r2SCAN+U gives CrFeCoO4 [P4122] an average Bader volume of Co of 11.1 Å³, an average Bader volume of Fe of 7.5 Å³, an average Bader volume of Cr of 7.6 Å³ and an average Bader volume of O of 12.0 Å³.
DFT (r2SCAN) predicts that In3Ag2Sc3 [P-62m] has an average Bader volume of Sc of 12.4 Å³, an average Bader volume of Ag of 25.3 Å³ and an average Bader volume of In of 27.8 Å³.
DFT (r2SCAN) gives Ga2ZnAg6 [C2/m] an average Bader volume of Ag of 17.6 Å³, an average Bader volume of Zn of 13.5 Å³ and an average Bader volume of Ga of 15.3 Å³.
r2SCAN+U gives Co3BiRb2F12 [C2/m] an average Bader volume of Rb of 29.0 Å³, an average Bader volume of Bi of 17.3 Å³, an average Bader volume of Co of 8.4 Å³ and an average Bader volume of F of 15.2 Å³.
r2SCAN+rVV10 gives SrCaIn2Br6 [R3] an average Bader volume of Sr of 19.4 Å³, an average Bader volume of Ca of 13.8 Å³, an average Bader volume of In of 34.7 Å³ and an average Bader volume of Br of 42.4 Å³.
DFT (r2SCAN) predicts that RuRhPdPt [P4mm] has an average Bader volume of Ru of 12.9 Å³, an average Bader volume of Rh of 14.0 Å³, an average Bader volume of Pd of 14.5 Å³ and an average Bader volume of Pt of 15.9 Å³.
DFT (r2SCAN) gives Pd5Sr2As3 [Ibam] an average Bader volume of Sr of 18.2 Å³, an average Bader volume of Pd of 20.4 Å³ and an average Bader volume of As of 20.5 Å³.
DFT (r2SCAN) gives TiFe2Ni [P4/mmm] an average Bader volume of Ti of 9.3 Å³, an average Bader volume of Fe of 12.8 Å³ and an average Bader volume of Ni of 13.8 Å³.